First-principles data

[PET-MAD-S 1.6 (machine-learned potential)] Ni2Ge (Pnma): unit cell volume = 138.5 Å³, number of formula units Z = 4, volume per atom = 11.54 Å³
[r2SCAN+rVV10] InSnSiN3 (Pm): unit cell volume (72 atoms) = 1318 Å³
[r2SCAN meta-GGA] PrScSi (I4/mmm): unit cell volume = 299.0 Å³, number of atoms in the cell = 12
[HSE06 hybrid DFT] Li2ZnBr2I2 (P1): unit cell volume = 223.4 Å³, number of formula units Z = 1
[r2SCAN meta-GGA] KMn2F7 (Cmmm) (remark: doubtful): unit cell volume = 274.1 Å³, number of formula units Z = 2
[PET-OMat-S (machine-learned potential)] W4CuAl5 (P4/mmm): unit cell volume (Z = 1) = 153.2 Å³
[r2SCAN meta-GGA] IrBi2 (P21/c): unit cell volume (12 atoms) = 300.6 Å³, volume per atom = 25.05 Å³
[r2SCAN meta-GGA] BiPtO3 (P2_1/m): unit cell volume (20 atoms) = 263.4 Å³
[DFT (PBE)] CuAlSSe (R3m): unit cell volume (hexagonal axes, Z = 3) = 251.5 Å³
[rev-vdW-DF2] SiC (P-6m2): unit cell volume (Z = 2) = 55.20 Å³
[r2SCAN+rVV10] Pd2Al (I4/mmm): unit cell volume (Z = 2) = 85.14 Å³
[optPBE-vdW] Mg2ScO4 (I4/mmm): unit cell volume = 176.0 Å³, number of formula units Z = 2
[PET-OMAD-S (machine-learned potential)] TaN (I4_1md): unit cell volume (8 atoms) = 85.24 Å³, volume per atom = 10.65 Å³
[PET-OMat-S (machine-learned potential)] MgCd3AsSe2I (P1): unit cell volume = 253.1 Å³, number of formula units Z = 1
[r2SCAN meta-GGA] Na2ScInS4 (P2/m): unit cell volume (8 atoms) = 164.8 Å³
[MACE-MPA-0 (machine-learned potential)] K2CdSnO4 (I-4) (remark: doubtful: it relaxed to a cell whose proportions differ from the given one's by over 8%): unit cell volume (Z = 2) = 310.7 Å³
[DFT (PBE)] Ta2NbSi (I-4): unit cell volume = 547.2 Å³, number of atoms in the cell = 32
[r2SCAN meta-GGA] MgPd15In4 (P4/mmm): unit cell volume = 316.6 Å³, number of atoms in the cell = 20
[rSCAN] ZnInGaTe4 (I-4): unit cell volume = 450.9 Å³, number of atoms in the cell = 14
[GFN1-xTB (tight binding)] SnSi2 (Cm): unit cell volume = 600.8 Å³, number of formula units Z = 8
[MACE-MPA-0+D3(BJ) (machine-learned potential)] Ga6P5As (Cm): unit cell volume (Z = 2) = 495.6 Å³
[r2SCAN meta-GGA] PuZnAsO (R-3m): unit cell volume (hexagonal axes) = 440.4 Å³, number of atoms in the cell = 24, volume per atom = 18.35 Å³
[r2SCAN meta-GGA] Sr2Pd3ZnAl2Ga2 (I212121): unit cell volume = 804.4 Å³, number of formula units Z = 4
[DFT (PBEsol)] SnSi7 (Pm): unit cell volume = 172.5 Å³, number of formula units Z = 1